First-principles data

GaCu2CaSi [Imm2, orthorhombic] | r2SCAN meta-GGA | Ga NQCC (absolute value): 9.55 MHz | max. NQR freq. (Ga): 4.86 MHz | electric field gradient Vzz at Si: -1.06 ×10²¹ V/m² | electric field gradient asymmetry η at the silicon nucleus: 0.03
MgCaBaAs2 [Cmc21, orthorhombic] | r2SCAN+rVV10 | Ca NQCC (absolute value): 1.68 MHz | max. NQR freq. (Ca): 0.357 MHz | electric field gradient Vzz at Mg: 0.91 ×10²¹ V/m² | electric field gradient asymmetry η at the magnesium nucleus: 0.89 | Mg NQCC (absolute value): 4.40 MHz | max. NQR freq. (Mg): 1.18 MHz
PdNi2Mg3 [P4/mmm, tetragonal] | r2SCAN meta-GGA | Pd NQCC (absolute value): 8.66 MHz | max. NQR freq. (Pd): 2.60 MHz
AlPtPdY [P-6m2, hexagonal] | r2SCAN meta-GGA | Al NQCC (absolute value): 12.0 MHz | max. NQR freq. (Al): 3.60 MHz